{"compound": "Rb4CuCdSnSb", "space_group": "Pmma", "method": "r²SCAN", "net moment per formula unit [μB]": 0.00}
{"compound": "FePd", "space_group": "P63/mmc", "method": "PBE", "remark": "another spin order may be lower", "net moment per formula unit [μB]": 3.26}